First-principles data

DFT (r2SCAN) run on Zr4HfSb4 (P-31m) finished: unit cell volume = 398.3 Å³, number of formula units Z = 2
DFT (PBE) run on ordered CaZnS1.5Se0.5 (P3m1) finished: unit cell volume = 210.0 Å³, number of atoms in the cell = 8
MACE-MPA-0+D3(BJ) (machine-learned potential) run on HfSiO4 (P2) finished: cell volume V = 274.4 Å³, number of formula units Z = 3, volume per atom = 15.24 Å³
DFT (r2SCAN) run on Al4Mg2Si5O18 (Cccm) finished: unit cell volume = 1557 Å³, number of atoms in the cell = 116
DFT (r2SCAN) run on 6H-perovskite Ir2MgBa3O9 finished: unit cell volume (Z = 2) = 407.4 Å³
SevenNet-0+D3(BJ) (machine-learned potential) run on ordered Cs0.5Na0.5AgTe (P-3m1) finished: cell volume (6 atoms) = 179.7 Å³
DFT (r2SCAN) run on GaTiBr6 (R-3) finished: volume of the unit cell (hexagonal axes, Z = 3) = 646.6 Å³
DFT (r2SCAN) run on SiGe (C2/c) finished: cell volume = 341.8 Å³, number of formula units Z = 8
SevenNet-0+D3(BJ) (machine-learned potential) run on Ga6N5As (P31m) finished: volume of the unit cell (12 atoms) = 156.9 Å³
DFT (PBEsol) run on ZnCu2SiS3Se (Cm) finished: unit cell volume = 292.5 Å³, number of formula units Z = 2
DFT (r2SCAN) run on TlScF6 (R-3) (remark: doubtful: two programs disagree under PBEsol) finished: unit cell volume (hexagonal axes, Z = 3) = 367.5 Å³
DFT (r2SCAN) run on Mo3V2Nb (P4/mmm) finished: unit cell volume (Z = 1) = 90.60 Å³
DFT (r2SCAN) run on FeTi2Si2 (P4/mbm) finished: unit cell volume (10 atoms) = 139.9 Å³
DFT (PBE) run on Cs4Ag2SbBi (Amm2) finished: unit-cell volume (16 atoms) = 718.8 Å³
DFT (PBEsol) run on CuPd3Pt2 (P4/mmm) finished: conventional cell volume (6 atoms) = 85.01 Å³
HSE06+D3 run on BiLiO2 (P4/nmm) finished: unit cell volume (8 atoms) = 106.2 Å³
DFT (PBE) run on AlScMgO4 (R3m) finished: cell volume (hexagonal axes, 21 atoms) = 233.9 Å³, volume per atom = 11.14 Å³
DFT (PBEsol) run on ZnMgTe2 (R3m) finished: unit-cell volume (hexagonal axes) = 367.5 Å³, number of formula units Z = 3
hybrid DFT (HSE06) run on BaSrCa6Se8 (Imm2) finished: cell volume = 905.9 Å³, number of atoms in the cell = 32, volume per atom = 28.31 Å³
PET-OMAD-S (machine-learned potential) run on Ru4GeSi3 (R3) finished: unit cell volume (hexagonal axes) = 316.0 Å³, number of formula units Z = 3
PET-OMAD-S (machine-learned potential) run on Cu3AuSb4 (P2/m) finished: volume of the conventional unit cell (8 atoms) = 159.4 Å³
DFT (r2SCAN) run on GaAgSr2 (Fm-3m) finished: volume of the unit cell (16 atoms) = 471.2 Å³, volume per atom = 29.45 Å³
r²SCANh run on VLi3O4 (I-42m) finished: unit cell volume = 166.6 Å³, number of formula units Z = 2, volume per atom = 10.41 Å³
DFT (PBEsol) run on cubic perovskite SnCaO3 (Pm-3m) finished: unit cell volume = 67.44 Å³, number of formula units Z = 1
hybrid DFT (HSE06) run on cubic Li3Bi (Fm-3m) finished: unit cell volume = 296.8 Å³, number of formula units Z = 4
DFT (PBEsol) run on TiGeO4 (Imm2) finished: cell volume (Z = 2) = 191.9 Å³
GFN1-xTB (tight binding) run on AlGa5P2As4 (R3) finished: conventional cell volume (hexagonal axes) = 830.6 Å³, number of atoms in the cell = 36
DFT (r2SCAN) run on PtIrKGeAs (Imm2) finished: unit cell volume (10 atoms) = 220.1 Å³
PET-OMat-S (machine-learned potential) run on AlSc2P3 (P-6m2) finished: unit cell volume (6 atoms) = 109.6 Å³, volume per atom = 18.27 Å³
DFT (PBEsol) run on wurtzite-derived Mg2PN3 finished: unit cell volume (24 atoms) = 260.0 Å³
EAM (force field) run on Al3PtTi2 (P63/mmc) (remark: doubtful: it relaxed to a cell whose proportions differ from the given one's by over 8%) finished: cell volume V = 199.0 Å³, number of atoms in the cell = 12
hybrid DFT (HSE06) run on ZnLaAsO (R-3m) finished: volume of the conventional unit cell (hexagonal axes, 24 atoms) = 468.5 Å³